Crystal	Symmetry	Functional	Result
Cs₂Sb	Pnma	r2SCAN+rVV10 shifted to the HSE06 gap	refractive index at 589 nm for light polarized along a 3.22; n_b(589 nm) 2.89; refractive index at 589 nm for light polarized along c 2.93
K3Mo4O13F·3H2O	P-1	r2SCAN shifted to the HSE06 gap	RI at 589 nm (30° from the c axis) 1.90; refractive index at 589 nm in a direction 59° from the b axis 1.93; refractive index at 589 nm in a direction 31° from the b axis 1.95
PuBr3-type dysprosium chloride	-	r2SCAN+rVV10 shifted to the HSE06 gap	refractive index at 589 nm for light polarized along a 2.00; n_b(589 nm) 1.90; refractive index at 589 nm for light polarized along c 1.96
KU(PO4)2	R-3	r2SCAN+U shifted to the HSE06 gap	RI at 589 nm (polarization ⊥ c) 1.76; refractive index at 589 nm for light polarized along c 1.79